With PET-OMat-S (machine-learned potential), we obtain for CaZn₃Se₃Te (space group R3m) a V/N of 27.9 Å^3/atom.

With B3LYP, we obtain for Al₃NbO₇ (space group Cmcm) a frequency of the lowest Γ-point optical mode (negative values denote imaginary frequencies) of -184.5 cm^-1.

With r2SCAN meta-GGA, we obtain for Sc4Ti3O12 (space group P-1) a dimensionless Fröhlich coupling strength for electrons of 6.54 and a mean energy of the longitudinal polar phonons of 82 meV.

Calculations on FeRuSb₄ (space group P2/m) with r2SCAN meta-GGA yield a C46 of -1.7 GPa.

Calculations on Ni₂RhPdSi₂ (space group P4mm) with r2SCAN meta-GGA yield a modulus of rigidity (G) of 79.2 GPa, an elastic modulus (E) of 212 GPa, a Poisson ratio of 0.34, a D_calc of 8.64 g/cm3, a bulk modulus −V(∂P/∂V) of 220 GPa and an elastic anisotropy (universal index) of 1.2.

Calculations on LiSe₂ (space group P2₁/c) with r2SCAN meta-GGA yield a calculated energy gap of 0.33 eV.

With GW (G0W0@r2SCAN), we obtain for ZnBeSiO₄ (space group R3) (start: r²SCAN) a calculated energy gap of 7.44 eV.

With r2SCAN meta-GGA, we obtain for Ti₆MnSb₂ (space group P6̄2m) a Ti 3d partial density of states at the Fermi level per eV per Ti atom of 0.87, a Mn 3d partial density of states at the Fermi level per eV per Mn atom of 0.58, a Sb 5s partial density of states at the Fermi level per eV per Sb atom of 0.003 and a Sb 5p partial density of states at the Fermi level per eV per Sb atom of 0.050.

With r2SCAN meta-GGA, we obtain for Y6PtSe5 (space group C2/m) a Drude plasma frequency of 1.52 eV, an rms Fermi velocity ⟨v_F²⟩^(1/2) of 2.98 ×10⁵ m/s, a resistivity–mean free path product (ρλ) of 67.2 ×10⁻¹⁶ Ω m², a lowest Drude plasma frequency of 1.42 eV, an ω_p,max of 1.67 eV and a ρλ product along the best axis of 55.7 ×10⁻¹⁶ Ω m².

Calculations on La7BiSb2N2 (space group I4/mmm) with r2SCAN+rVV10 (remark: metallic, and in good metals electrons carry most of the heat) yield a B/G ratio of 2.06, a v_l of 3.95 km s⁻¹, a transverse sound velocity of 2.14 km s⁻¹, an average speed of sound of 2.39 km s⁻¹, a Debye characteristic temperature of 234 K and a minimum lattice contribution to the thermal conductivity of 0.50 W/m·K.

With r2SCAN meta-GGA, we obtain for RbBi₂F₈ (space group C2/m) a bare Drude plasma energy of 1.69 eV, a smallest principal value of unscreened ħω_p of 0.99 eV, a lowest bulk plasmon energy of 1.37 eV, an onset of interband transitions of 3.85 eV, a width of the transparency window above the plasmon of 2.48 eV and a solar absorptance of an opaque sample of 83 %.

Calculations on LiSrScBr₆ (space group P3̄1c) with r2SCAN+rVV10 yield a NN Sc–Br separation of 2.65 Å, a NN Li–Br separation of 2.70 Å and a NN Sr–Br separation of 3.04 Å.